At the r²SCAN+rVV10 level, CsAl6O2N5 (I-42m) shows a unit cell volume of 723.0 Å³, a number of atoms in the cell of 56 and a volume per atom of 12.91 Å³. At the DFT (r2SCAN) level, trigonal Al$_3$Cu$_4$PtRu$_2$ (P3m1) shows a unit cell volume of 147.7 Å³ and a number of atoms in the cell of 10. At the RPBE level, tetragonal TiHfPb$_2$O$_6$ (I4/m) shows a unit cell volume of 273.8 Å³ and a number of formula units Z of 2. At the DFT (r2SCAN) level, CuNbO3 (C2/m) shows a unit cell volume of 550.4 Å³ and a number of formula units Z of 8. According to rigid-ion Morse (force field), orthorhombic ordered Ba$_{0.75}$Sr$_{0.25}$NiO$_2$ (Imm2) (remark: doubtful: it relaxed to a cell whose proportions differ from the given one's by over 8%) has a unit cell volume of 536.5 Å³, a number of atoms in the cell of 32 and a volume per atom of 16.77 Å³. At the DFT (r2SCAN) level, triclinic Sn$_{16}$Zn$_{15}$OsAs$_{24}$N$_8$ (P1) shows a unit cell volume (Z = 1) of 1386 Å³. According to r²SCAN+rVV10, mullite-type Al$_4$Bi$_2$O$_9$ has a unit cell volume of 354.3 Å³ and a number of atoms in the cell of 30. According to DFT (r2SCAN), monoclinic ZnPbSn$_4$Se$_6$ (C2/m) has a unit cell volume of 640.5 Å³ and a number of atoms in the cell of 24. According to DFT (PBEsol), rhombohedral Li$_6$KAsO$_6$ (R$\bar{3}$m) has a unit cell volume (hexagonal axes) of 389.7 Å³ and a number of atoms in the cell of 42. According to DFT (PBE), monoclinic Bi$_2$Ni$_2$Ce (C2/m) has a unit cell volume (10 atoms) of 221.5 Å³. According to DFT (LDA), tetragonal Zn$_2$GaZr (I4/mmm) has a unit cell volume of 127.1 Å³ and a number of formula units Z of 2. According to DFT (PBEsol), trigonal BaNa$_2$O$_2$ (P$\bar{3}$m1) has a unit cell volume (Z = 1) of 83.54 Å³. According to DFT (r2SCAN), tetragonal Ga$_5$PdY (P4/mmm) has a unit cell volume (Z = 1) of 128.6 Å³. According to DFT (PBEsol), beta-Ti3Au (Pm-3n) has a unit cell volume of 128.1 Å³, a number of atoms in the cell of 8 and a volume per atom of 16.02 Å³. According to DFT (r2SCAN), cubic BiPu$_3$H$_3$ (Pm$\bar{3}$n) has a unit cell volume (14 atoms) of 259.4 Å³ and a volume per atom of 18.53 Å³. At the DFT (PBEsol) level, Cr2MoCo5 (Cmmm) shows a unit cell volume of 173.9 Å³, a number of formula units Z of 2 and a volume per atom of 10.87 Å³.